Simulation summary

Compound  Symmetry  Theory  Remark  Share of the equilibrium shape on its main form of face [%]  Flatness of the equilibrium shape  Elongation of the equilibrium shape
Cu₂ZnSiTe₂Se₂  C2  r²SCAN+rVV10  with most of the surface rearranged  36  1.04  1.066